Computed values

Ag₃PO₄ (C2/c)
functional: HSE06+SOC
thermopower S (undoped, best-conducting direction, 900 K): -584 uV/K
thermoelectric power of the undoped crystal along its second-best conducting axis at 900 K: -676 uV/K
Seebeck coefficient S of the undoped material at 900 K along the principal axis of lowest conductivity: -594 uV/K

MnPd2 (Pnma)
functional: r2SCAN
theoretical density: 9.98 g cm⁻³
E_hull (compound itself excluded from the hull): -14 meV atom⁻¹
cohesive energy Ec: 4.26 eV/atom
DOS(EF): 0.20 per eV per atom